Simulation summary

At the r²SCAN level, the Ti-Zn-Al compound Ti₂Zn₂Al [I4/mmm] shows a largest atomic moment of 0.54 μB, a magnetisation of 0.00 T, a size of the spin polarisation at Fermi level of 0.00 % and a lead of parallel spins over the best other order of -6 meV per magnetic atom.
At the r²SCAN level, Sr3YCu8O16 [P-4] (remark: the magnetic order is undecided) shows a largest atomic moment of 0.16 μB, a magnetisation of 0.04 T, a size of the spin polarisation at Fermi level of 89 % and a lead of parallel spins over the best other order of -1 meV per magnetic atom.
According to r²SCAN, LaMoO₃ (lanthanum molybdenum oxide) [Pnma] has a largest atomic moment of 1.46 μB, a magnetisation of 0.00 T and a lead of parallel spins over the best other order of -213 meV per magnetic atom.
At the r²SCAN level, CoZr₂Se₄ (cobalt zirconium selenide) [C2/m] shows a largest atomic moment of 1.87 μB, a magnetisation of 0.00 T, a size of the spin polarisation at Fermi level of 0.00 % and a lead of parallel spins over the best other order of -20 meV per magnetic atom.
At the r2SCAN+U level, Mg₂VO₃ (magnesium vanadium oxide) [Ibam] shows a largest atomic moment of 2.17 μB, a magnetisation of 0.00 T and a lead of parallel spins over the best other order of -212 meV per magnetic atom.
At the r²SCAN level, SrGaRuO₅ (strontium gallium ruthenium oxide) [C2/c] shows a largest atomic moment of 1.42 μB, a magnetisation of 0.00 T and a lead of parallel spins over the best other order of -128 meV per magnetic atom.
At the r2SCAN+U level, CuMgFeO3 [Cc] shows a largest atomic moment of 3.69 μB and a magnetisation of 0.00 T.
At the r2SCAN+U level, Mn₂VO₆ (manganese vanadium oxide) [P2₁/c] shows a largest atomic moment of 2.62 μB, a magnetisation of 0.00 T and a lead of parallel spins over the best other order of -7 meV per magnetic atom.